Ga<sub>2</sub>NP in P3m1, #156, neutral Ga vacancy (next to 1 N), 36-site supercell; LDA; density of states within about 0.4 eV of the Fermi level: 0.127 states/eV per atom
Zr<sub>2</sub>CN in P4/mmm, #123; LDA; density of states within about 0.4 eV of the Fermi level: 0.252 states/eV per atom; energy of mixing from ZrC and ZrN in the Fm-3m structure: -43.13 meV/atom
In<sub>3</sub>Ag<sub>5</sub>Sb<sub>4</sub> in Pmm2, #25, biaxially strained by +0.8% in the (001) plane; GGA-PBEsol; density of states within about 0.4 eV of the Fermi level: 0.379 states/eV per atom; energy relative to the unstrained cell: 0.672 meV/atom; mean in-plane stress, positive in tension: 0.544 GPa
Cu<sub>2</sub>AgPt in Pmm2, #25; WC; density of states within about 0.4 eV of the Fermi level: 0.406 states/eV per atom
C14 Mg<sub>2</sub>Ca; PW91; density of states within about 0.4 eV of the Fermi level: 0.655 states/eV per atom
GaFeLuO<sub>4</sub> in R3m, #160; GGA-PBEsol (remark: doubtful); density of states within about 0.4 eV of the Fermi level: 0.429 states/eV per atom; spin polarisation near the Fermi level: -95.04 %
Al<sub>2</sub>Co<sub>4</sub>WTi in P4/mmm, #123, superlattice, 2/2 stacking; GGA-PBE; density of states within about 0.4 eV of the Fermi level: 0.672 states/eV per atom; spin polarisation near the Fermi level: 33.62 %; largest spin moment on one atom: 1.142 μB
NiPt<sub>2</sub>Pd<sub>3</sub>Si<sub>2</sub>Ge in Pm, #6; GGA-PBEsol; density of states within about 0.4 eV of the Fermi level: 0.247 states/eV per atom; energy of mixing from Pd3Pt2NiGe3 and Pd3Pt2NiSi3 in the Pm structure: -12.72 meV/atom
B2 AlCo in Pm-3m, #221, substitutional Ir impurity at the Co site, sublattice concentration 1/16; GGA-PBE (remark: doubtful); density of states within about 0.4 eV of the Fermi level: 0.443 states/eV per atom
BiPd<sub>2</sub>Co<sub>2</sub>SbAs<sub>2</sub> in Pmm2, #25, superlattice, 2/2 stacking; WC; density of states within about 0.4 eV of the Fermi level: 0.683 states/eV per atom
RhIr in P4/mmm, #123; GGA-PBE; density of states within about 0.4 eV of the Fermi level: 1.228 states/eV per atom; energy of mixing from Ir and Rh in the Fm-3m structure: -12.66 meV/atom
YRu3B2 in P6/mmm; r²SCAN+rVV10; density of states within about 0.4 eV of the Fermi level: 0.641 states/eV per atom
Ti<sub>4</sub>ZrHfN<sub>6</sub> in C2/m, #12; r²SCAN; density of states within about 0.4 eV of the Fermi level: 0.370 states/eV per atom
Zn<sub>2</sub>TlY<sub>3</sub> in P-3m1, #164; optB88-vdW; density of states within about 0.4 eV of the Fermi level: 0.810 states/eV per atom; energy of mixing from YTl and YZn in the Pm-3m structure: 0.085 meV/atom
GeC in C2, #5, substitutional Al impurity at the Ge site (site 1 of 3), sublattice concentration 1/15; r²SCAN; density of states within about 0.4 eV of the Fermi level: 0.226 states/eV per atom
Nb<sub>2</sub>SC MAX phase in P6<sub>3</sub>/mmc, #194, neutral C antisite on the S site, 32-site supercell; GGA-PBEsol; density of states within about 0.4 eV of the Fermi level: 0.410 states/eV per atom